Compound & Symmetry & System & Theory & Remark & Result \\
\hline
PdSe$_2$F & #20 & +3% [100] uniaxial strain, lateral dimensions fixed & MACE-MPA-0 (machine-learned potential) & - & minimum optical phonon frequency ω$_{min}$ at the Γ point (imaginary modes negative) 45.02 1/cm \\
NdCrGeO$_5$ & #55 & (201)-oriented surface & r2SCAN & 4f levels left out & surface ionization potential (IP) 4.8 eV \\
C$_{10}$H$_{12}$N$_2$O$_6$S$_2$ & #14 & - & r2SCAN+rVV10 & - & calculated band-gap energy 3.0 eV \\
HgTeO3 & P-1 & - & HSE06 & - & calculated smallest valence-to-conduction band separation at the same k-point 3.82 eV; calculated E$_g$ (with SOC) 3.54 eV \\
C$_8$H$_8$Cl$_2$N$_2$ & #14 & - & r2SCAN+rVV10 & - & formation energy from the elements -0.2 eV/atom \\
Rb6InP3S14 & C2/c & F on S's site, site 8f at 0.07 0.05 0.35 & r2SCAN+rVV10 with HSE06 band edges & - & zero-phonon line (ZPL) for hole capture at q = -1 1.78 eV; relaxation energy for hole capture in charge state -1 1.15 eV; PL band maximum ħω_max for radiative capture of a VBM hole in charge state -1 0.63 eV; photoluminescence linewidth at 300 K for recombination of a valence-band hole with the defect in charge state -1 0.59 eV \\
TiSiC2 & P3m1 & at 12 GPa & HSE06 & - & average volume per atom 11 Å3/atom \\
Ba$_2$ZnSnS$_5$ & #36 & - & r2SCAN+rVV10 & - & CBM effective mass 0.35 m0 \\
Ca$_4$Cu$_2$Ga$_3$ & #12 & - & r2SCAN & - & real part of the dielectric function at 633 nm -11; imaginary dielectric function ε$_2$(633 nm) 13 \\
Pt4PdNi & Cmmm & - & PBEsol+DMFT & - & largest local d moment surviving at long times in the paramagnet 0.712 μ_B; max. d-shell μ$_{inst}$ 1.070 μ_B \\
LiHoGe & #189 & - & r2SCAN & - & ω$_p$ 0.86 eV; rms electron group velocity at E$_F$ 3.82 ×10⁵ m/s; λ × ρ$_0$ 283 ×10⁻¹⁶ Ω m²; minimum plasma frequency 0.60 eV; ω$_p$,max 1.22 eV; resistivity scaling figure of merit ρλ for the best axis 162 ×10⁻¹⁶ Ω m² \\
NiAuBi4 & C2/c & - & r2SCAN+rVV10 & - & V$_{zz}$(Ni) 0.79 ×10²¹ V/m²; η of the EFG at Ni 0.45; modulus of the nickel nuclear quadrupole coupling e²Qq/h 3.08 MHz; max. NQR freq. (Ni) 1.59 MHz \\
CuC$_6$H$_8$O$_4$·2H$_2$O & #2 & - & r2SCAN+rVV10 & - & stiffness matrix element C$_{44}$ 18.7 GPa; stiffness matrix element C$_{55}$ 19.8 GPa; stiffness matrix element C$_{66}$ 10.4 GPa; stiffness matrix element C$_{14}$ -8.3 GPa; stiffness matrix element C$_{15}$ 9.1 GPa; stiffness matrix element C$_{16}$ -2.5 GPa \\
MgAg$_4$Zn$_2$Ga$_2$ & #12 & - & r2SCAN & - & V$_{zz}$(Mg) 0.67 ×10²¹ V/m²; η of the EFG at Mg 0.83; modulus of the magnesium nuclear quadrupole coupling e²Qq/h 3.22 MHz; max. NQR freq. (Mg) 0.877 MHz; V$_{zz}$(Zn) -1.27 ×10²¹ V/m²; η of the EFG at Zn 0.72 \\
Ni$_2$FeGaN & #123 & - & PBEsol & - & bulk modulus B 218 GPa \\
wurtzite gallium antimonide & #186 & $\mathrm{O_{Sb}}$ & r2SCAN+rVV10 with HSE06 band edges & further charges may be stable & emission FWHM at 300 K for electron capture in charge state +1 0.25 eV \\